Calculated properties

Cr2S2BrCl [#25] / r2SCAN+rVV10 / magnetization M 1.00 μ_B/atom
AlFeMn2 [#47] / DFT (r2SCAN) / R(450 nm) 52 % / R(550 nm) 55 % / R(633 nm) 58 % / R(650 nm) 59 %
Cu2SiSeS2 [Imm2] / r2SCAN + SOC (remark: The undoped crystal's own electrons and holes change the coefficient by 10 μV/K or more up to 10¹⁹ per cm³ at 600 K and up to 10²⁰ at 900 K, and the second set's often at heavier doping and lower temperature too. Those values, of which some even have their sign reversed, hang on the gap, and on giving electrons and holes the same relaxation time. r2SCAN usually makes a gap too narrow. HSE06 gives these bands a gap of 1.26 eV) / relaxation-time-normalized electrical conductivity of the undoped crystal at 300 K 0.00026 ×10¹⁸ per Ω m s / relaxation-time-normalized electrical conductivity of the undoped crystal at 600 K 0.090 ×10¹⁸ per Ω m s / relaxation-time-normalized electrical conductivity of the undoped crystal at 900 K 0.78 ×10¹⁸ per Ω m s
RuLa6Te5 [#12] / SCAN+rVV10 (remark: doubtful: it includes the strain energy of another functional's geometry) / ΔHf -1.53 eV/atom
silicon (Si), substitutional Au impurity complexed with a C interstitial defect / hybrid DFT (HSE06) (remark: Au_Si–C_i can rearrange into a lower defect; shallow levels aren't counted) / lowest stable charge state q_min -2 e
zirconium trichloride (ZrCl3) [#12] / hybrid DFT (HSE06) / ε_inf 3.91 / refractive index (RI) 1.98 / optical birefringence 0.485 / reflectance in the transparent region below the gap 0.108 / electronic dipole polarizability 11.9 Å³ per formula unit
In2Ag2Sr [#139] / DFT (r2SCAN) / EFG Vzz (In) -4.92 ×10²¹ V/m² / In quadrupolar asymmetry parameter ηQ 0.00 / In NQCC (absolute value) 91.8 MHz / highest In NQR frequency 15.3 MHz
CSe2 [Cmce] / DFT (LDA) (remark: doubtful: it relaxed to a cell whose proportions differ from the given one's by over 8%) / harmonic average of the effective mass of holes over crystal directions 0.440 m₀
Ir2CoTa [#123] / DFT (r2SCAN) / N(EF) with SOC 0.49 per eV per atom / E_coh (SOC) 6.77 eV/atom
C7H4NiO2S7 [#15], at 1 GPa / TASK (remark: doubtful) / harmonic average of the effective mass of holes over crystal directions 6.226 m₀
V2MnNa3Se6 [#12] / DFT (r2SCAN) / EFG Vzz (Mn) 1.19 ×10²¹ V/m² / Mn quadrupolar asymmetry parameter ηQ 0.68 / Mn NQCC (absolute value) 9.53 MHz / highest Mn NQR frequency 2.66 MHz / EFG Vzz (V) -1.90 ×10²¹ V/m² / V quadrupolar asymmetry parameter ηQ 0.83
AgZn5Al6 [Cmmm] / DFT (r2SCAN) / rigidity modulus 28.4 GPa / modulus of elasticity in tension 77.0 GPa / Poisson's ratio ν 0.36 / density ρ 5.30 g/cm3 / bulk modulus (K) 90.1 GPa / AU 2.4
InHgTeI [#156], +0.8% isotropic strain within the (0001) plane / rVV10 / harmonic average of the effective mass of holes over crystal directions 0.256 m₀ / energy relative to the unstrained structure 0.609 meV atom⁻¹ / average in-plane stress (tensile positive) 0.311 GPa
MnCuK2Br6 [#87] / r2SCAN+U+rVV10 / EFG Vzz (K) -0.56 ×10²¹ V/m² / K quadrupolar asymmetry parameter ηQ 0.00 / K NQCC (absolute value) 0.823 MHz / highest K NQR frequency 0.412 MHz / EFG Vzz (Cu) -9.04 ×10²¹ V/m² / Cu quadrupolar asymmetry parameter ηQ 0.00
VTiN2 [#123] / DFT (r2SCAN) / thermal pressure coefficient along the a axis at 300 K 4.1 MPa/K / thermal pressure coefficient along the b axis at 300 K 4.1 MPa/K / thermal pressure coefficient along the c axis at 300 K 7.1 MPa/K
BaSb3 [#12], p-type conduction / r2SCAN + SOC (remark: The undoped crystal's own electrons and holes change the coefficient by 10 μV/K or more up to 10²⁰ per cm³ at 300 K, up to 10²⁰ at 600 K and up to 10²¹ at 900 K, and the second set's often at heavier doping and lower temperature too. Those values, of which some even have their sign reversed, hang on the overlap, and on giving electrons and holes the same relaxation time. r2SCAN can close a real gap. HSE06 gives these bands no gap) / Seebeck coefficient at 600 K and a carrier concentration of 1e+18 cm⁻³ -3 μV/K / Seebeck coefficient at 600 K and a carrier concentration of 1e+19 cm⁻³ -2 μV/K / Seebeck coefficient at 600 K and a carrier concentration of 1e+20 cm⁻³ 1 μV/K / Seebeck coefficient at 600 K and a carrier concentration of 1e+21 cm⁻³ 6 μV/K
CuPt6Y [#123] / DFT (r2SCAN) / worst-axis ρ0λ 9.20 ×10⁻¹⁶ Ω m²
In2SiS3 [#2] / r2SCAN + SOC / intrinsic thermopower along the most conductive direction at 900 K -211 μV/K / S (undoped, second-best conducting axis, 900 K) 106 μV/K / intrinsic Seebeck coefficient along the least conductive principal axis at 900 K -289 μV/K
In2Ir3Zr2 [#160] / DFT (r2SCAN) / rigidity modulus 58 GPa / modulus of elasticity in tension 157 GPa
Ca2ThNpAs4 [P2/m] / r2SCAN+rVV10 / Np-site μ_spin magnitude (incl. SOC) 3.00 μB
Zr3Co2Pd2In2Sb [I-4m2], (101) surface / r2SCAN+rVV10 / E_surf 1.91 J m-2
Al3Sr3Ge2SbO14 [#150], As substitutional on Ge / hybrid DFT (HSE06) / (+1/-1) transition level above the valence band 4.17 eV / (+1/-1) transition level below the conduction band 1.30 eV
CuLaSb [#109] / MACE-MPA-0 (machine-learned potential) / elastic stiffness coefficient c44 36.75 GPa / Poisson's ratio (Hill) 0.262 / polycrystalline P-wave velocity 4.045 km/s / polycrystalline transverse sound velocity 2.297 km/s / Debye temperature (elastic) 260.2 K
full-Heusler InMnCu2 / DFT (r2SCAN) / square root of the per-axis mean-square displacement (MSD) of Cu at 0 K 0.051 angstrom / square root of the per-axis mean-square displacement (MSD) of Mn at 0 K 0.046 angstrom / square root of the per-axis mean-square displacement (MSD) of In at 0 K 0.040 angstrom